Simulation summary

BaLaGa₃O₇ [Cmm2] by r2SCAN meta-GGA -> net moment m per formula unit 0.00 μ_B
Fe₃Co₄Ga₂ [P3̄m1] by r2SCAN meta-GGA (remark: another spin order may be lower) -> net moment m per formula unit 13.57 μ_B
Nd2Ti2O5S2 [I4/mmm] by HSE06 hybrid DFT (remark: 4f moments left out) -> total magnetic moment per formula unit 0.00 μB
LiNiAsH [P6̄m2] by r2SCAN meta-GGA -> net magnetic moment 0.00 μB/formula unit